DFT results

Crystal	Symmetry	Method	Total magnetic moment [μB/formula unit]
Mg3Rh2Pd2Pb	P4/mmm	r2SCAN meta-GGA	0.00